DFT results

Within r2SCAN+rVV10 with HSE06 band edges, N on Te's site in CdZn3Te4 (space group P-43m) (in the growth that favours it most) is found to have a formation energy with Fermi level at valence band top (charge 0) of 2.85 eV and a formation energy with Fermi level at valence band top (charge -1) of 2.93 eV.
Within r2SCAN, orthorhombic AlCu5Si (space group Cmcm, no. 63) is found to have an interband ε2 (3 eV) of 14 and an interband ε2 (5 eV) of 5.9.
Within r2SCAN, trigonal Al2LaScZn2 (space group P-3m1, no. 164) is found to have an absorption of a small sphere in water (400 to 700 nm) of 16 μm²/μm³ and an absorption of a small sphere in water (700 to 1350 nm) of 6.6 μm²/μm³.
Within r2SCAN+U, triclinic Cr2O12RuSr6 (space group P-1, no. 2) is found to have a bulk modulus of 136 GPa.